Calculated properties

* PtSiSb (Pbca), holes: HSE06 with spin–orbit coupling Seebeck coefficient at 300 K (doping 1e+18 per cm³) 487 μV/K, Seebeck coefficient at 300 K (doping 1e+19 per cm³) 296 μV/K, Seebeck coefficient at 300 K (doping 1e+20 per cm³) 144 μV/K, Seebeck coefficient at 300 K (doping 1e+21 per cm³) 43 μV/K
* Ba$_2$SiSe$_3$S (P2$_1$/m), n-type carriers: HSE06 with spin–orbit coupling Seebeck coefficient at 300 K (doping 1e+18 per cm³) -508 μV/K, Seebeck coefficient at 300 K (doping 1e+19 per cm³) -313 μV/K, Seebeck coefficient at 300 K (doping 1e+20 per cm³) -142 μV/K, Seebeck coefficient at 300 K (doping 1e+21 per cm³) -47 μV/K
* Cu$_2$ZnIn$_2$S$_5$ (Cm), n-type carriers: HSE06 with spin–orbit coupling Seebeck coefficient at 300 K (doping 1e+18 per cm³) -265 μV/K, Seebeck coefficient at 300 K (doping 1e+19 per cm³) -102 μV/K, Seebeck coefficient at 300 K (doping 1e+20 per cm³) -28 μV/K
* CaBi$_2$Se$_4$ (R-3m), holes: HSE06 with spin–orbit coupling Seebeck coefficient at 300 K (doping 1e+18 per cm³) 375 μV/K, Seebeck coefficient at 300 K (doping 1e+19 per cm³) 194 μV/K, Seebeck coefficient at 300 K (doping 1e+20 per cm³) 79 μV/K
* barium arsenate (R-3m), holes: r²SCAN with spin–orbit coupling Seebeck coefficient at 300 K (doping 1e+18 per cm³) 703 μV/K, Seebeck coefficient at 300 K (doping 1e+19 per cm³) 505 μV/K, Seebeck coefficient at 300 K (doping 1e+20 per cm³) 312 μV/K, Seebeck coefficient at 300 K (doping 1e+21 per cm³) 142 μV/K
* Na$_3$H$_5$Se$_4$O$_{16}$ (P-1), holes: HSE06 with spin–orbit coupling (remark: The holes are so heavy that they may hop rather than move in bands, which the calculation assumes) Seebeck coefficient at 300 K (doping 1e+18 per cm³) 811 μV/K, Seebeck coefficient at 300 K (doping 1e+19 per cm³) 613 μV/K, Seebeck coefficient at 300 K (doping 1e+20 per cm³) 414 μV/K, Seebeck coefficient at 300 K (doping 1e+21 per cm³) 214 μV/K
* Si$_7$C (P-43m), holes: r²SCAN with spin–orbit coupling (remark: The undoped crystal's own electrons and holes change the coefficient by 10 μV/K or more up to 10²⁰ per cm³ at 300 K, up to 10²⁰ at 600 K and up to 10²⁰ at 900 K, and the second set's often at heavier doping and lower temperature too. Those values hang on the overlap, and on giving electrons and holes the same relaxation time. r2SCAN can close a real gap. HSE06 gives these bands a gap of 0.20 eV) Seebeck coefficient at 300 K (doping 1e+18 per cm³) 40 μV/K, Seebeck coefficient at 300 K (doping 1e+19 per cm³) 44 μV/K, Seebeck coefficient at 300 K (doping 1e+20 per cm³) 65 μV/K, Seebeck coefficient at 300 K (doping 1e+21 per cm³) 39 μV/K
* CdBe$_4$Te$_5$ (I-4m2), n-type carriers: HSE06 with spin–orbit coupling Seebeck coefficient at 300 K (doping 1e+18 per cm³) -435 μV/K, Seebeck coefficient at 300 K (doping 1e+19 per cm³) -240 μV/K, Seebeck coefficient at 300 K (doping 1e+20 per cm³) -100 μV/K, Seebeck coefficient at 300 K (doping 1e+21 per cm³) -47 μV/K
* Li8N2Se (I41md), electrons: r²SCAN with spin–orbit coupling Seebeck coefficient at 300 K (doping 1e+18 per cm³) -362 μV/K, Seebeck coefficient at 300 K (doping 1e+19 per cm³) -176 μV/K, Seebeck coefficient at 300 K (doping 1e+20 per cm³) -52 μV/K
* tetragonal KN3 (I4/mcm), electrons: HSE06 with spin–orbit coupling Seebeck coefficient at 300 K (doping 1e+18 per cm³) -515 μV/K, Seebeck coefficient at 300 K (doping 1e+19 per cm³) -319 μV/K, Seebeck coefficient at 300 K (doping 1e+20 per cm³) -140 μV/K, Seebeck coefficient at 300 K (doping 1e+21 per cm³) -61 μV/K
* Al2SiO5 (Pnnm), holes: r²SCAN with spin–orbit coupling Seebeck coefficient at 300 K (doping 1e+18 per cm³) 684 μV/K, Seebeck coefficient at 300 K (doping 1e+19 per cm³) 486 μV/K, Seebeck coefficient at 300 K (doping 1e+20 per cm³) 292 μV/K, Seebeck coefficient at 300 K (doping 1e+21 per cm³) 129 μV/K
* Ba$_6$Te$_5$Se (C2/m), holes: HSE06 with spin–orbit coupling Seebeck coefficient at 300 K (doping 1e+18 per cm³) 484 μV/K, Seebeck coefficient at 300 K (doping 1e+19 per cm³) 289 μV/K, Seebeck coefficient at 300 K (doping 1e+20 per cm³) 119 μV/K, Seebeck coefficient at 300 K (doping 1e+21 per cm³) 41 μV/K